Calculated properties

r²SCAN+rVV10 predicts that RbTbZnTe₃ [Cmcm, #63] has a ΔH_f of -1.28 eV atom⁻¹.